DFT results

Ba3Ge2MgO8 (space group P-3m1) by hybrid DFT (HSE06) -> calculated band gap 5.83 eV
Cu3Ni2Zn (space group P6/mmm) by DFT (PBEsol) -> softest optical mode frequency at q = 0 (negative if unstable) -102.2 cm⁻¹
MgTe3Zn2 (space group Cc) by hybrid DFT (HSE06) -> calculated Eg^dir 2.59 eV, calculated energy gap including spin-orbit interaction 2.29 eV, calculated direct band gap with SOC 2.29 eV
CaMgPSbSr (space group Cmc2_1), mobile holes (h⁺) by HSE06 + SOC -> Seebeck coefficient at 300 K and a carrier concentration of 1e+18 cm⁻³ 485 μV K⁻¹, Seebeck coefficient at 300 K and a carrier concentration of 1e+19 cm⁻³ 292 μV K⁻¹, Seebeck coefficient at 300 K and a carrier concentration of 1e+20 cm⁻³ 130 μV K⁻¹, Seebeck coefficient at 300 K and a carrier concentration of 1e+21 cm⁻³ 34 μV K⁻¹